compound & space group & system & method & remark & result \\
\hline
cadmium pyroborate & P-1 & small electron polaron & DFT-r2SCAN & no self-trapped carrier was found & trapping energy 0.00 eV \\
kyawthuite (bismuth antimonate) & - & hole self-trapping & DFT-r2SCAN & - & trapping energy 0.43 eV; level above valence band 1.44 eV; distortion energy 1.01 eV; hopping barrier 0.06 eV \\
NaP15 & P-1 & self-trapped electron & r²SCAN+rVV10 & no self-trapped carrier was found & trapping energy 0.00 eV \\
C28H22N2O18Sm2 & P-1 & self-trapped hole & r²SCAN+rVV10 & - & trapping energy 0.22 eV; level above valence band 0.56 eV; distortion energy 0.34 eV \\
ordered PbZr0.8Ti0.2O3 & Cm & hole self-trapping & DFT-r2SCAN & - & trapping energy 0.29 eV; level above valence band 1.28 eV; distortion energy 0.99 eV; hopping barrier 0.19 eV \\
Mg2 O8 Ti3 & P63mc & small electron polaron & DFT-r2SCAN & - & trapping energy 0.52 eV; level below conduction band 1.37 eV; distortion energy 0.85 eV \\
SrCuSF & P4/nmm & self-trapped hole & DFT-r2SCAN & no self-trapped carrier was found & trapping energy 0.00 eV \\
Ba1 Ca5 Te6 & C2/m & small electron polaron & r²SCAN+rVV10 & no self-trapped carrier was found & trapping energy 0.00 eV \\
ordered MoSe1.5S0.5 & P3m1 & hole self-trapping & r²SCAN+rVV10 & no self-trapped carrier was found & trapping energy 0.00 eV \\
ringwoodite (magnesium orthosilicate) & - & hole self-trapping & DFT-r2SCAN & - & trapping energy 0.84 eV; level above valence band 2.26 eV; distortion energy 1.42 eV; hopping barrier 0.08 eV \\
gold(III) oxide & Fdd2 & hole self-trapping & DFT-r2SCAN & no self-trapped carrier was found & trapping energy 0.00 eV \\
H6 Li1 N3 Na2 & P42/m & hole self-trapping & DFT-r2SCAN & - & trapping energy 0.92 eV; level above valence band 2.34 eV; distortion energy 1.42 eV; hopping barrier 0.36 eV \\
Mg1 O10 P2 Ti2 & P21/c & hole self-trapping & DFT-r2SCAN & - & trapping energy 0.94 eV; level above valence band 2.41 eV; distortion energy 1.47 eV; hopping barrier 0.49 eV \\
Sm2O2(CN2) & P-3m1 & self-trapped hole & DFT-r2SCAN & - & trapping energy 0.39 eV; level above valence band 1.02 eV; distortion energy 0.63 eV \\
zircon-type terbium phosphate & - & hole self-trapping & DFT-r2SCAN & - & trapping energy 0.53 eV; level above valence band 1.67 eV; distortion energy 1.14 eV; hopping barrier 0.20 eV \\
indium(III) bromide & R-3 & small electron polaron & r²SCAN+rVV10 & - & trapping energy 0.37 eV; level below conduction band 1.23 eV; distortion energy 0.86 eV; hopping barrier 0.27 eV \\
As3 Ga5 S3 & Pmm2 & hole self-trapping & DFT-r2SCAN & no self-trapped carrier was found & trapping energy 0.00 eV \\